{"compound": "B2 ScCu(211)", "method": "r2SCAN+rVV10", "work function [eV]": 3.36}
{"compound": "Y2Co2Cu(013)", "space_group": "#71", "method": "r²SCAN", "work function [eV]": 3.29}
{"compound": "CoCuSn6(10-10)", "space_group": "#148", "system": "5.3 Å slab", "method": "HSE", "work function [eV]": 4.63}
{"compound": "Y5AlTe4(100)", "space_group": "#87", "system": "terminated by a half layer of YTe over YAl", "method": "r2SCAN+rVV10", "work function [eV]": 3.51}
{"compound": "Sb2Te(02-21)", "space_group": "#164", "method": "r2SCAN+rVV10", "work function [eV]": 4.61}